Calculated properties

zirconium tungsten nitride Zr3WN4 (space group Pm-3m) by DFT (PBEsol) → cell volume per atom 11 A^3/atom